Calculated properties

1. NaSi2O4(OH)·H2O (space group Fdd2, #43): r2SCAN maximum thickness-shear electromechanical coupling coefficient k² 0.5 %, largest effective e_31 of a substrate-clamped film 0.12 C m⁻², largest energy harvesting figure of merit e_31,f²/ε 0.34 GPa